Simulation summary

Task: estimate the r2SCAN + SOC result for Rh3InPbS2 [R-3m] (remark: The undoped crystal's own electrons and holes change the coefficient by 10 μV/K or more up to 10²¹ per cm³ at 300 K, up to 10²¹ at 600 K and up to 10²¹ at 900 K, and the second set's often at heavier doping and lower temperature too. Those values, of which some even have their sign reversed, hang on the overlap, and on giving electrons and holes the same relaxation time. r2SCAN can close a real gap. HSE06 gives these bands no gap).
Answer: undoped carriers of each sign (300 K) 7.1e+20 per cm³, undoped carriers of each sign (600 K) 7.9e+20 per cm³ and undoped carriers of each sign (900 K) 9.3e+20 per cm³

Q: What does r2SCAN + SOC give for YMgTl [P-62m] (remark: The undoped crystal's own electrons and holes change the coefficient by 10 μV/K or more up to 10²⁰ per cm³ at 300 K, up to 10²⁰ at 600 K and up to 10²¹ at 900 K, and the second set's often at heavier doping and lower temperature too. Those values, of which some even have their sign reversed, hang on the overlap, and on giving electrons and holes the same relaxation time. r2SCAN can close a real gap. HSE06 gives these bands no gap)?
A: The undoped carriers of each sign (300 K) is 1.7e+20 per cm³, the undoped carriers of each sign (600 K) is 2.3e+20 per cm³ and the undoped carriers of each sign (900 K) is 3.4e+20 per cm³.

Q: What does r2SCAN + SOC give for YCu3S3 [P-31m]?
A: The undoped carriers of each sign (900 K) is 2.2e+16 per cm³.

Task: estimate the r2SCAN + SOC result for bulk Janus 3R-MoSeS (remark: The undoped crystal's own electrons and holes change the coefficient by 10 μV/K or more up to 10¹⁸ per cm³ at 900 K, and the second set's often at heavier doping and lower temperature too. Those values hang on the gap, and on giving electrons and holes the same relaxation time. r2SCAN usually makes a gap too narrow. HSE06 gives these bands a gap of 1.34 eV).
Answer: undoped carriers of each sign (600 K) 1.4e+16 per cm³ and undoped carriers of each sign (900 K) 6e+17 per cm³

Task: estimate the r2SCAN + SOC result for AgBiMo2O8 [I-4m2].
Answer: undoped carriers of each sign (900 K) 6.9e+15 per cm³

Q: What does HSE06 + SOC give for C4H6ClCuN10 [P2/c] (remark: The electrons are so heavy that they may hop rather than move in bands, which the calculation assumes)?
A: The undoped carriers of each sign (900 K) is 3.9e+17 per cm³.

Task: estimate the r2SCAN + SOC result for YSc2In3Se6 [C2/m] (remark: The undoped crystal's own electrons and holes change the coefficient by 10 μV/K or more up to 10¹⁸ per cm³ at 600 K and up to 10¹⁹ at 900 K, and the second set's often at heavier doping and lower temperature too. Those values hang on the gap, and on giving electrons and holes the same relaxation time. r2SCAN usually makes a gap too narrow).
Answer: undoped carriers of each sign (300 K) 3.1e+15 per cm³, undoped carriers of each sign (600 K) 8e+17 per cm³ and undoped carriers of each sign (900 K) 6.6e+18 per cm³

Q: What does r2SCAN + SOC give for BaCaZnP2 [Cmc21] (remark: The undoped crystal's own electrons and holes change the coefficient by 10 μV/K or more up to 10¹⁸ per cm³ at 900 K, and the second set's often at heavier doping and lower temperature too. Those values hang on the gap, and on giving electrons and holes the same relaxation time. r2SCAN usually makes a gap too narrow. HSE06 gives these bands a gap of 1.18 eV)?
A: The undoped carriers of each sign (600 K) is 1.1e+16 per cm³ and the undoped carriers of each sign (900 K) is 3.6e+17 per cm³.

Task: estimate the r2SCAN + SOC result for AgCdGaTe3 [Cm] (remark: The undoped crystal's own electrons and holes change the coefficient by 10 μV/K or more up to 10¹⁹ per cm³ at 600 K and up to 10¹⁹ at 900 K, and the second set's often at heavier doping and lower temperature too. Those values, of which some even have their sign reversed, hang on the gap, and on giving electrons and holes the same relaxation time. r2SCAN usually makes a gap too narrow. HSE06 gives these bands a gap of 0.61 eV).
Answer: undoped carriers of each sign (300 K) 2.3e+16 per cm³, undoped carriers of each sign (600 K) 8.9e+17 per cm³ and undoped carriers of each sign (900 K) 5.3e+18 per cm³

Task: estimate the r2SCAN + SOC result for Ir3Ge7 [Im-3m] (remark: The undoped crystal's own electrons and holes change the coefficient by 10 μV/K or more up to 10²¹ per cm³ at 300 K, up to 10²¹ at 600 K and up to 10²¹ at 900 K, and the second set's often at heavier doping and lower temperature too. Those values hang on the overlap, and on giving electrons and holes the same relaxation time. HSE06 gives these bands no gap).
Answer: undoped carriers of each sign (300 K) 3e+20 per cm³, undoped carriers of each sign (600 K) 3.8e+20 per cm³ and undoped carriers of each sign (900 K) 5.1e+20 per cm³

Q: What does DFT-HSE06 give for rock-salt TmBi?
A: The undoped carriers of each sign (300 K) is 4.1e+20 per cm³, the undoped carriers of each sign (600 K) is 4.2e+20 per cm³ and the undoped carriers of each sign (900 K) is 4.5e+20 per cm³.

Q: What does r2SCAN + SOC give for Bi2Te3 [R3m] (remark: The undoped crystal's own electrons and holes change the coefficient by 10 μV/K or more up to 10¹⁸ per cm³ at 300 K, up to 10²⁰ at 600 K and up to 10²⁰ at 900 K, and the second set's often at heavier doping and lower temperature too. Those values, of which some even have their sign reversed, hang on the gap, and on giving electrons and holes the same relaxation time. r2SCAN usually makes a gap too narrow. HSE06 gives these bands a gap of 0.25 eV)?
A: The undoped carriers of each sign (300 K) is 3.7e+17 per cm³, the undoped carriers of each sign (600 K) is 8.6e+18 per cm³ and the undoped carriers of each sign (900 K) is 3.2e+19 per cm³.

Q: What does r2SCAN + SOC give for SrS2 [I4/mcm]?
A: The undoped carriers of each sign (900 K) is 4.6e+15 per cm³.

Task: estimate the r2SCAN + SOC result for Ag3SeO3F3 [R3] (remark: The undoped crystal's own electrons and holes change the coefficient by 10 μV/K or more up to 10²¹ per cm³ at 300 K, up to 10²¹ at 600 K and up to 10²¹ at 900 K, and the second set's often at heavier doping and lower temperature too. Those values, of which some even have their sign reversed, hang on the overlap, and on giving electrons and holes the same relaxation time. r2SCAN can close a real gap. HSE06 gives these bands a gap of 0.95 eV; The holes are so heavy that they may hop rather than move in bands, which the calculation assumes).
Answer: undoped carriers of each sign (300 K) 7.2e+19 per cm³, undoped carriers of each sign (600 K) 1.5e+20 per cm³ and undoped carriers of each sign (900 K) 2.5e+20 per cm³

Task: estimate the HSE06 + SOC result for InSiSe3 [P-31m].
Answer: undoped carriers of each sign (900 K) 2.3e+15 per cm³

Task: estimate the HSE06 + SOC result for CdGeP2 chalcopyrite.
Answer: undoped carriers of each sign (900 K) 5.8e+14 per cm³